| compound | symmetry | case | method | remark | result |
|---|---|---|---|---|---|
| amorphous Ge–Si–S (43 at.% Ge, 21 at.% Si and 36 at.% S) | - | - | r2SCAN+rVV10 | a learned potential made the glass; this method failed its lab check; its conductivities tend to be low | thermal conductivity at 600 K from Allen-Feldman theory 0.288 W m⁻¹ K⁻¹ |
| Ag8Zn | I4/mmm | - | DFT-r2SCAN | - | absorptive part of the interband relative permittivity at 3 eV 0.84; absorptive part of the interband relative permittivity at 5 eV 4.0 |
| Ca2CdAsBi | Cmc21, #36 | - | MACE-MPA-0 (machine-learned potential) | - | incompressibility 39 GPa |
| KCdAuS2 (potassium cadmium gold sulfide) | P2/c, #13 | - | r2SCAN+rVV10 | - | average volume per atom 25 Å3/atom |
| hexagonal La2O3 | P-3m1, #164 | +1.8% [1-100]/[0001] shear strain | SCAN | - | elastic strain energy 1.008 meV atom⁻¹; shear stress 1.121 GPa |
| intermetallic Sr8Ag2In | C2/m, #12 | - | DFT-r2SCAN | - | mean Sr Bader volume 31.3 Å³; mean Ag Bader volume 61.9 Å³; mean In Bader volume 81.2 Å³ |
| intermetallic Mg3AgZn | Cmcm, #63 | - | DFT-r2SCAN | - | intensity reflection coefficient at 450 nm 83 %; intensity reflection coefficient at 550 nm 82 %; intensity reflection coefficient at 633 nm 85 %; intensity reflection coefficient at 650 nm 85 % |
| HoBi | Fm-3m | - | r2SCAN+rVV10 | - | avg. on-site spring constant k of Ho 94 N/m; avg. on-site spring constant k of Bi 109 N/m |
| orthorhombic SrSnO3 | Pnma | (010) surface, ending in O over Sn, from the bulk band edges | DFT-r2SCAN | - | surface electron affinity χ 3.6 eV |
| Cs2CdZn2O4 (cesium cadmium zinc oxide) | C2/m, #12 | - | DFT-r2SCAN | - | average volume per atom 17 Å3/atom |
| Sr2GeNAs | P21/m | (010) surface, 3.9 Å film | DFT-PBEsol | - | surface electron affinity χ 2.9 eV |
| Zr5RuSb3 | P63/mcm | - | DFT-r2SCAN | has imaginary modes | phonon ω_min (imaginary modes negative) -61 cm-1; highest phonon frequency ω_max 252 cm-1 |